[r²SCAN] V4NiRu5 (P4/mmm): interband imaginary permittivity ε″ at 3 eV = 34, interband imaginary permittivity ε″ at 5 eV = 11
[r²SCAN] V6CoPd (Pm-3): interband imaginary permittivity ε″ at 3 eV = 17, interband imaginary permittivity ε″ at 5 eV = 9.1
[r²SCAN] La6Ag5Au (Cmmm): interband imaginary permittivity ε″ at 3 eV = 6.2, interband imaginary permittivity ε″ at 5 eV = 5.2
[r²SCAN] Ta6MnSn2 (P-62m): interband imaginary permittivity ε″ at 0.5 eV = 66, interband imaginary permittivity ε″ at 0.75 eV = 46, interband imaginary permittivity ε″ at 1 eV = 37, interband imaginary permittivity ε″ at 1.25 eV = 30, interband imaginary permittivity ε″ at 1.5 eV = 31, interband imaginary permittivity ε″ at 2 eV = 24
[r²SCAN] LaAu3In (Cmcm): interband imaginary permittivity ε″ at 0.5 eV = 112, interband imaginary permittivity ε″ at 0.75 eV = 50, interband imaginary permittivity ε″ at 1 eV = 33, interband imaginary permittivity ε″ at 1.25 eV = 26, interband imaginary permittivity ε″ at 1.5 eV = 23, interband imaginary permittivity ε″ at 2 eV = 14
[r²SCAN] AgIn2Ga9 (P4/mmm): interband imaginary permittivity ε″ at 0.5 eV = 228, interband imaginary permittivity ε″ at 0.75 eV = 115, interband imaginary permittivity ε″ at 1 eV = 68, interband imaginary permittivity ε″ at 1.25 eV = 45, interband imaginary permittivity ε″ at 1.5 eV = 43, interband imaginary permittivity ε″ at 2 eV = 21
[r²SCAN] BaYZn4 (P6/mmm): interband imaginary permittivity ε″ at 3 eV = 9.9, interband imaginary permittivity ε″ at 5 eV = 4.9
[r²SCAN+rVV10] Y3ZrSb5 (P63/mcm): interband imaginary permittivity ε″ at 0.5 eV = 21, interband imaginary permittivity ε″ at 0.75 eV = 17, interband imaginary permittivity ε″ at 1 eV = 20, interband imaginary permittivity ε″ at 1.25 eV = 24, interband imaginary permittivity ε″ at 1.5 eV = 23, interband imaginary permittivity ε″ at 2 eV = 24
[r²SCAN] Sc2Au4Zn5 (Fmmm): interband imaginary permittivity ε″ at 0.5 eV = 79, interband imaginary permittivity ε″ at 0.75 eV = 79, interband imaginary permittivity ε″ at 1 eV = 46, interband imaginary permittivity ε″ at 1.25 eV = 37, interband imaginary permittivity ε″ at 1.5 eV = 26, interband imaginary permittivity ε″ at 2 eV = 20
[r²SCAN] NiSi3P2 (P1): interband imaginary permittivity ε″ at 0.5 eV = 0.19, interband imaginary permittivity ε″ at 0.75 eV = 0.66, interband imaginary permittivity ε″ at 1 eV = 6.3, interband imaginary permittivity ε″ at 1.25 eV = 11, interband imaginary permittivity ε″ at 1.5 eV = 13, interband imaginary permittivity ε″ at 2 eV = 15
[r²SCAN] Zr2TaZn (Pmmm): interband imaginary permittivity ε″ at 3 eV = 15, interband imaginary permittivity ε″ at 5 eV = 9.7
[r²SCAN] Ba2RhC2 (P-3m1): interband imaginary permittivity ε″ at 0.5 eV = 13, interband imaginary permittivity ε″ at 0.75 eV = 3.3, interband imaginary permittivity ε″ at 1 eV = 1.9, interband imaginary permittivity ε″ at 1.25 eV = 2.1, interband imaginary permittivity ε″ at 1.5 eV = 4.6, interband imaginary permittivity ε″ at 2 eV = 6.7